First-principles data

At the DFT-r2SCAN level, CsTaN2 [I-42d] shows a formation energy of -1.13 eV atom⁻¹. At the r2SCAN+U level, Tl2Co(H2P2O7)2·2H2O [#2] shows a formation energy of -1.77 eV atom⁻¹. At the DFT-r2SCAN level, LuAlSi [#63] shows a formation energy of -0.63 eV atom⁻¹. At the PET-OMAD-S (machine-learned potential) level, YAu2Al3 [#191] shows a formation energy of -0.63 eV atom⁻¹. According to r2SCAN+rVV10, CaC18 [P-62m] has a formation energy of -0.02 eV atom⁻¹. At the DFT-PBEsol level, ScGaN2 [Pmn21] shows a formation energy of -1.09 eV atom⁻¹. According to r2SCAN+D3(BJ), Pt3Te5Se [R3] has a formation energy of -0.42 eV atom⁻¹. At the DFT-r2SCAN level, Li8NbO6 [#2] shows a formation energy of -2.18 eV atom⁻¹. At the DFT-r2SCAN level, Sr2Pt3Ga4Al [P-4m2] shows a formation energy of -0.83 eV atom⁻¹. At the DFT-HSE06 level, lithium aluminum disulfide [#33] shows a formation energy of -1.43 eV atom⁻¹. According to DFT-r2SCAN, Ba2PaO4 [#55] has a formation energy of -3.33 eV atom⁻¹. According to vdW-DF-cx, Nb9Se16 [#164] has a formation energy of -0.91 eV atom⁻¹.